formula	space group	functional	remark	result
Sm2Rh3Ge	R-3m	DFT (r2SCAN)	-	E_hull 0.0 meV per atom; density of states at the Fermi energy 0.52 per eV per atom; band-structure Sommerfeld coefficient γ_band 7.32 mJ/(mol K²); density 10.44 g/cm3
B2 TmTl	-	DFT (r2SCAN)	4f levels left out	E_hull 23 meV per atom; density of states at the Fermi energy 0.72 per eV per atom; band-structure Sommerfeld coefficient γ_band 3.42 mJ/(mol K²); density 11.97 g/cm3; formation energy per atom including spin-orbit coupling -0.438 eV per atom
Ti4GeC2S	P-6m2	DFT (r2SCAN)	-	E_hull 8 meV per atom; atomization energy per atom 6.25 eV per atom; density of states at the Fermi energy 0.41 per eV per atom; band-structure Sommerfeld coefficient γ_band 7.68 mJ/(mol K²); density 5.15 g/cm3
KCe2Se4	Imma	r²SCAN+rVV10	-	E_hull 96 meV per atom; atomization energy per atom 4.80 eV per atom; density of states at the Fermi energy 1.52 per eV per atom; band-structure Sommerfeld coefficient γ_band 25.06 mJ/(mol K²); density 4.55 g/cm3
Ca5Y	Cm	DFT (r2SCAN)	-	E_hull 53 meV per atom; atomization energy per atom 2.37 eV per atom; density of states at the Fermi energy 0.70 per eV per atom; band-structure Sommerfeld coefficient γ_band 9.96 mJ/(mol K²); density 1.95 g/cm3
Ag5Ga2Sn2	P-1	DFT (r2SCAN)	-	E_hull 105 meV per atom; atomization energy per atom 2.86 eV per atom; density of states at the Fermi energy 0.28 per eV per atom; band-structure Sommerfeld coefficient γ_band 6.03 mJ/(mol K²); density 8.55 g/cm3; formation energy per atom including spin-orbit coupling 0.096 eV per atom
Gd2Y2CBr5	C2/m	r²SCAN+rVV10	-	E_hull 4 meV per atom; atomization energy per atom 4.91 eV per atom; density of states at the Fermi energy 0.21 per eV per atom; band-structure Sommerfeld coefficient γ_band 5.0 mJ/(mol K²); density 5.76 g/cm3
MgAg6Sn	P4/mmm	DFT (r2SCAN)	-	E_hull 27 meV per atom; atomization energy per atom 2.81 eV per atom; density of states at the Fermi energy 0.30 per eV per atom; band-structure Sommerfeld coefficient γ_band 5.60 mJ/(mol K²); density 9.06 g/cm3; formation energy per atom including spin-orbit coupling -0.039 eV per atom
Ca4Cu3Ga	Pmm2	DFT (r2SCAN)	-	E_hull 28 meV per atom; atomization energy per atom 3.05 eV per atom; density of states at the Fermi energy 0.60 per eV per atom; band-structure Sommerfeld coefficient γ_band 11.28 mJ/(mol K²); density 3.58 g/cm3
Ni7Ge2Si	I4/mmm	DFT (r2SCAN)	-	E_hull 90 meV per atom; atomization energy per atom 4.75 eV per atom; density of states at the Fermi energy 0.44 per eV per atom; band-structure Sommerfeld coefficient γ_band 10.3 mJ/(mol K²); density 8.06 g/cm3
LaMg3Ni2	C2/m	DFT (r2SCAN)	-	E_hull 80 meV per atom; atomization energy per atom 3.17 eV per atom; density of states at the Fermi energy 0.50 per eV per atom; band-structure Sommerfeld coefficient γ_band 7.14 mJ/(mol K²); density 4.50 g/cm3
Pd3Cu2Au4	C2/m	DFT (r2SCAN)	-	E_hull 25 meV per atom; atomization energy per atom 3.86 eV per atom; density of states at the Fermi energy 0.32 per eV per atom; band-structure Sommerfeld coefficient γ_band 6.75 mJ/(mol K²); density 14.8 g/cm3; formation energy per atom including spin-orbit coupling -0.113 eV per atom